Calculated properties

We ran PBE on the tin silicide SnSi2 (Imma) and found that its unit cell volume is 297.5 Å³ and its number of atoms in the cell is 12.
When intermetallic LaAu2Sn2 (I4/mmm) is calculated with MS0, the unit cell volume (10 atoms) is 240.3 Å³.
We ran r2SCAN on intermetallic Ni3RhGa4 (I4/mmm) and found that its volume of the conventional unit cell is 198.7 Å³ and its number of formula units Z is 2.
We ran vdW-DF3-opt2 on intermetallic Rb2KCu3Bi2 (R-3m) and found that its conventional cell volume (hexagonal axes) is 727.6 Å³ and its number of atoms in the cell is 24.
When intermetallic Ag12Al3Sn (P4/mmm) is calculated with r2SCAN, the conventional cell volume is 275.4 Å³ and the number of formula units Z is 1.
When Zn2SeTe (P3m1) is calculated with PBEsol+U, the unit-cell volume is 97.73 Å³, the number of formula units Z is 1 and the volume per atom is 24.43 Å³.
When Ba4C3F (Pm-3m) is calculated with PBEsol, the cell volume V is 185.1 Å³ and the number of atoms in the cell is 8.
When BAsH5Br (Cmc21) is calculated with HSE06+D3, the volume of the conventional unit cell (Z = 4) is 493.8 Å³.
We ran r²SCAN+U+rVV10 on molybdenum tetrachloride (P-31m) and found that its volume of the unit cell is 754.8 Å³ and its number of atoms in the cell is 30.
We ran r2SCAN on Ta2Mn3Fe (P63/mmc) and found that its volume of the unit cell (12 atoms) is 163.0 Å³.
We ran r2SCAN on PaO(BO3) (P-1) and found that its cell volume V is 540.4 Å³, its number of atoms in the cell is 36 and its volume per atom is 15.01 Å³.
We ran r2SCAN on Y2OS2 (P2_1/c) and found that its unit-cell volume (Z = 4) is 386.4 Å³ and its volume per atom is 19.32 Å³.
When Na2LuScTe4 (P2/m) is calculated with B1WC, the volume of the unit cell is 232.3 Å³ and the number of atoms in the cell is 8.
When In2GaAlAs4 (Cm) is calculated with PET-OMAD-S (machine-learned potential), the volume of the unit cell is 408.0 Å³ and the number of formula units Z is 2.
When monoclinic vanadium ditelluride is calculated with rVV10, the unit cell volume (18 atoms) is 462.8 Å³.
We ran PBEsol on Nb4SiS4 (I4/mcm) and found that its unit cell volume (36 atoms) is 965.2 Å³.